{"compound": "TaWS3Se", "space_group": "Pm, #6", "method": "PBE+D3(BJ)", "volume of the unit cell (12 atoms) [Å³]": 225.1, "volume per atom [Å³]": 18.76}
{"compound": "Zn4CdO5", "space_group": "I4/mmm, #139", "method": "PET-OMAD-S (machine-learned potential)", "cell volume [Å³]": 209.9, "number of formula units Z": 2}
{"compound": "Ni2Ta5Ge3", "space_group": "C2/m, #12", "method": "r2SCAN meta-GGA", "cell volume V [Å³]": 618.4, "number of atoms in the cell": 40}
{"compound": "GaBiO4", "space_group": "P3121", "method": "SevenNet-l3i5 (machine-learned potential)", "volume of the conventional unit cell (18 atoms) [Å³]": 308.1}
{"compound": "GaNiTa", "space_group": "P-62m, #189", "method": "vdW-DF3-opt1", "unit cell volume (Z = 3) [Å³]": 125.5}
{"compound": "TiZrC", "space_group": "R3m, #160", "method": "rev-vdW-DF2", "volume of the conventional unit cell (hexagonal axes, 9 atoms) [Å³]": 134.4, "volume per atom [Å³]": 14.94}
{"compound": "Zn3Mg2O5", "space_group": "R3m, #160", "method": "MACE-MPA-0 (machine-learned potential)", "unit cell volume (hexagonal axes) [Å³]": 369.7, "number of atoms in the cell": 30}
{"compound": "CsHTe", "space_group": "P2_1/m, #11", "method": "PBEsol+D4", "unit cell volume [Å³]": 212.7, "number of formula units Z": 2}
{"compound": "Sn2Mo2S7Se", "space_group": "Pm", "method": "PBE+D3(BJ)", "volume of the conventional unit cell (12 atoms) [Å³]": 242.3}
{"compound": "Sc4HgF2", "space_group": "P-3m1", "method": "r2SCAN meta-GGA", "volume of the unit cell [Å³]": 136.9, "number of atoms in the cell": 7}
{"compound": "SrAu2F12", "space_group": "P-4m2", "method": "r2SCAN+rVV10", "unit-cell volume (Z = 1) [Å³]": 240.5}
{"compound": "rock salt CsF", "space_group": "Fm-3m, #225", "method": "MACE-MPA-0 (machine-learned potential)", "cell volume (8 atoms) [Å³]": 226.3, "volume per atom [Å³]": 28.29}
{"compound": "BiZn2O6H3", "space_group": "P2_1/m, #11", "method": "r2SCAN+rVV10", "conventional cell volume (24 atoms) [Å³]": 243.6}
{"compound": "Ga3Ba2Si", "space_group": "P-6m2, #187", "method": "r2SCAN+SOC", "unit cell volume (Z = 1) [Å³]": 167.0, "volume per atom [Å³]": 27.83}
{"compound": "Ti3SrBa2O9", "space_group": "Amm2, #38", "method": "r2SCAN meta-GGA", "cell volume [Å³]": 379.1, "number of atoms in the cell": 30, "volume per atom [Å³]": 12.64}
{"compound": "NbLiCs2S4", "space_group": "Fddd, #70", "method": "r2SCAN+rVV10", "unit cell volume (64 atoms) [Å³]": 2022}